## tetragonal Mo8W (space group I4/mmm)
vdW-DF-cx results
calculated bandgap: 0.00 eV

## wurtzite gallium nitride, Ca hopping between interstitial positions, q = +2
r²SCAN results
(0 0 1) in-plane migration barrier: 1.31 eV
upper bound on the 3D migration barrier: 1.91 eV

## hexagonal tungsten diselenide (space group P-6m2)
HSE06+D3 results
calculated bandgap: 1.25 eV
experiment: WSe2 (P63/mmc): band gap = 1.2 eV (n-type)

## monoclinic MoRbBr6 (space group C2/c)
HSE06 results
maximum absolute site-projected moment within Mo spheres: 0.81 μ_B

## KNa2BO3 (space group Pmmn), Pm on Na's site
r2SCAN with HSE06 band edges results
remark: further charges may be stable
number of unpaired electrons outside 4f shells in charge state +2: 0.00
number of unpaired electrons outside 4f shells in charge state +1: 1
number of unpaired electrons outside 4f shells in charge state 0: 0.00

## Fm-3m ZrN(100)/Immm Rb2PtS2(001) junction
r2SCAN+rVV10 results
remark: this method failed a lab check: work of separation
ideal work of separation: 0.374 J/m²

## half-Heusler NiLuSb
r²SCAN results
electron polaron coupling constant α: 0.195
polaron binding energy for electrons: 4.8 meV
Fröhlich electron-phonon coupling parameter for holes: 0.118
polaron binding energy for holes: 2.9 meV
polaron effective mass mp* (holes): 0.31 m_0
averaged LO-phonon energy ELO: 25 meV

## monoclinic CsSbSe2 (space group P21/c), on the r2SCAN+rVV10 structure
an optimally tuned hybrid with spin-orbit coupling results
calculated bandgap: 2.26 eV

## monoclinic AgIrS2O8 (space group C2/m), Ir_i, in the growth that favours it most
r2SCAN with HSE06 band edges results
remark: further charges may be stable
ΔHf (EF = E_VBM + Eg/2): 4.24 eV

## tetragonal ScCa3Se4 (space group P4/mmm)
r²SCAN results
volume: 24.4 A^3/atom

## Fe2NiRh9 (space group P4/mmm)
r²SCAN results
Fe 3d orbital occupancy per atom: 6.4
occupied Fe 3d band center relative to the Fermi level: -3.61 eV
Ni 3d orbital occupancy per atom: 8.7
occupied Ni 3d band center relative to the Fermi level: -2.22 eV
Rh 4d orbital occupancy per atom: 8.2
occupied Rh 4d band center relative to the Fermi level: -2.90 eV

## orthorhombic Sc5As4Te (space group Immm)
LDA results
B0: 94 GPa